Simulation summary

With DFT (r2SCAN), we obtain for Pd2PtAs [Cmcm, #63] an electronic DOS at the Fermi energy of 0.37 per eV per atom. Calculations on Y2Pt2Bi [P4/mbm] with DFT (r2SCAN) yield an electronic DOS at the Fermi energy of 0.43 per eV per atom. Calculations on Ag7SnSe6 [R3, #146] with DFT (r2SCAN) yield an electronic DOS at the Fermi energy of 0.68 per eV per atom. With DFT (r2SCAN), we obtain for LaNi5H7 [P63mc] an electronic DOS at the Fermi energy of 0.31 per eV per atom. Calculations on MgNi2Ga2 [P4/mbm, #127] with DFT (r2SCAN) yield an electronic DOS at the Fermi energy of 0.28 per eV per atom. Calculations on MgMn4S8 [R-3m] with DFT (r2SCAN) yield an electronic DOS at the Fermi energy of 0.082 per eV per atom. With DFT (r2SCAN), we obtain for NdPtGa [Pnma] an electronic DOS at the Fermi energy of 0.54 per eV per atom. With DFT (r2SCAN), we obtain for YZr11 [P6/mmm, #191] an electronic DOS at the Fermi energy of 1.02 per eV per atom. Calculations on La6Au5Zn [Immm] with DFT (r2SCAN) yield an electronic DOS at the Fermi energy of 0.69 per eV per atom. Calculations on Ba2NiRuO6 [P63/mmc] with r2SCAN+U yield an electronic DOS at the Fermi energy of 0.30 per eV per atom. Calculations on Bi2Cu2ScO4Te2 [I4/mmm, #139] with r2SCAN+rVV10 yield an electronic DOS at the Fermi energy of 0.16 per eV per atom. With DFT (r2SCAN), we obtain for Sc6AgAl3 [P21/m] an electronic DOS at the Fermi energy of 0.63 per eV per atom. Calculations on NaPu5Cl12 [C2/m] with r2SCAN+rVV10 yield an electronic DOS at the Fermi energy of 0.71 per eV per atom. With DFT (r2SCAN), we obtain for In2Rh3O8 [C2/m, #12] an electronic DOS at the Fermi energy of 0.35 per eV per atom. With DFT (r2SCAN), we obtain for Cr2Ni9Ir [P-1] an electronic DOS at the Fermi energy of 1.17 per eV per atom. With r2SCAN+U, we obtain for CeSBr3 [C2/m] an electronic DOS at the Fermi energy of 0.83 per eV per atom. With r2SCAN+U, we obtain for La2CuRhO6 [P-1] an electronic DOS at the Fermi energy of 0.12 per eV per atom. Calculations on YPd4Au5 [C2/m, #12] with DFT (r2SCAN) yield an electronic DOS at the Fermi energy of 0.31 per eV per atom. With DFT (r2SCAN), we obtain for Lu4B3C4 [P-1, #2] an electronic DOS at the Fermi energy of 0.16 per eV per atom. With DFT (r2SCAN), we obtain for Sc7As2Te2 [Imm2, #44] an electronic DOS at the Fermi energy of 0.49 per eV per atom. With DFT (r2SCAN), we obtain for YMn2PN [Cmcm] an electronic DOS at the Fermi energy of 0.42 per eV per atom. Calculations on quasi-skutterudite Sr3Ir4Sn13 with DFT (r2SCAN) yield an electronic DOS at the Fermi energy of 0.50 per eV per atom. Calculations on Ca2ZnGa [P4/mmm, #123] with DFT (r2SCAN) yield an electronic DOS at the Fermi energy of 0.44 per eV per atom. With DFT (r2SCAN), we obtain for La3RhAg [Cmcm, #63] an electronic DOS at the Fermi energy of 1.11 per eV per atom. With DFT (r2SCAN), we obtain for La3Mg2In4 [C2/m] an electronic DOS at the Fermi energy of 0.54 per eV per atom. Calculations on Sc2Co3Ga9 [C2/c, #15] with DFT (r2SCAN) yield an electronic DOS at the Fermi energy of 0.39 per eV per atom. With DFT (r2SCAN), we obtain for Nb3W2Mo [Cmmm, #65] an electronic DOS at the Fermi energy of 0.55 per eV per atom. With r2SCAN+rVV10, we obtain for CrHfTe4 [P2/m] an electronic DOS at the Fermi energy of 0.36 per eV per atom. Calculations on AgInGa6 [Pmm2, #25] with DFT (r2SCAN) yield an electronic DOS at the Fermi energy of 0.30 per eV per atom. Calculations on LaAg6In6 [Immm, #71] with DFT (r2SCAN) yield an electronic DOS at the Fermi energy of 0.26 per eV per atom. With DFT (r2SCAN), we obtain for CrTi3S6 [P-31c, #163] an electronic DOS at the Fermi energy of 0.42 per eV per atom. With DFT (r2SCAN), we obtain for PdAu4Zn5 [P4/mmm] an electronic DOS at the Fermi energy of 0.26 per eV per atom.